Formula & Space group & Method & Result \\
\hline
Ti$_2$VSi$_2$Ge & Cmmm & PBEsol+DMFT & Sommerfeld coefficient γ 9.984 mJ/(mol K²) \\
BeCd$_2$S$_2$Se & Imm2 & PET-OMAD-S (machine-learned potential) & lowest zone-center optical phonon frequency (negative if imaginary) 47.47 1/cm; directionally averaged linear coefficient of thermal expansion (CTE) at 300 K 5.652 ×10⁻⁶ K⁻¹; thermodynamic Grüneisen parameter γ$_{th}$ at 300 K 0.644; heat capacity C$_p$ at 300 K 134.46 J/(mol K); entropy S at T = 298.15 K 192.36 J/(mol K) \\
Cu$_2$AgAu$_2$Al$_2$ & C2/m & r²SCAN & formation energy relative to the convex hull 56 meV/atom; cohesive energy of the solid 3.73 eV per atom; electronic DOS g(E$_F$) 0.24 per eV per atom; γ$_{bare}$ 3.99 mJ/(mol K²); ρ$_{calc}$ 10.9 g/cm³; ΔE$_f$ with SOC -0.212 eV per atom \\
CoNi4Pd3 & I4/mmm & r²SCAN & formation energy relative to the convex hull 52 meV/atom; cohesive energy of the solid 4.42 eV per atom; electronic DOS g(E$_F$) 1.01 per eV per atom; γ$_{bare}$ 19.04 mJ/(mol K²); ρ$_{calc}$ 10.27 g/cm³ \\